Calculations on TiSnSe4 (space group No. 82) with MACE-MPA-0 (machine-learned potential) yield a volume of the unit cell (12 atoms) of 407.8 Å³.

Calculations on Ag3SbO3 (space group No. 161) with r2SCAN+rVV10 yield a cell volume V (hexagonal axes) of 611.9 Å³ and a number of atoms in the cell of 42.

With PBEsol, we obtain for PdAg (space group Pmmn) a volume of the unit cell of 62.18 Å³, a number of atoms in the cell of 4 and a volume per atom of 15.55 Å³.

Calculations on α-SnSe (space group Pnma) with rev-vdW-DF2 yield a unit cell volume (8 atoms) of 218.8 Å³.

Calculations on Al4MoTi3 (space group No. 12) with HSE06 yield a volume of the conventional unit cell (16 atoms) of 250.1 Å³.

With r2SCAN+U, we obtain for Zn4Ni5Te3O18 (space group P3) a cell volume (Z = 1) of 317.4 Å³.

With PBE+U, we obtain for Au3PtGdB (space group No. 191) a unit cell volume (12 atoms) of 215.6 Å³ and a volume per atom of 17.97 Å³.

Calculations on C16H11F3O (space group No. 2) with r2SCAN+rVV10 yield a volume of the conventional unit cell of 594.0 Å³ and a number of atoms in the cell of 62.

Calculations on copper peroxide (space group No. 227) with MACE-MPA-0 (machine-learned potential) yield a volume of the unit cell (Z = 16) of 557.7 Å³ and a volume per atom of 11.62 Å³.

Calculations on ZnMg2O3 (space group No. 164) with CHGNet 0.3.0 (machine-learned potential) yield a volume of the unit cell of 58.88 Å³ and a number of formula units Z of 1.

Calculations on LaSc2AlN4 (space group Pmmm) with HSE06 yield a cell volume (8 atoms) of 99.23 Å³ and a volume per atom of 12.40 Å³.

Calculations on Pt3CoCa2 (space group No. 12) with r2SCAN yield a cell volume V of 216.1 Å³ and a number of atoms in the cell of 12.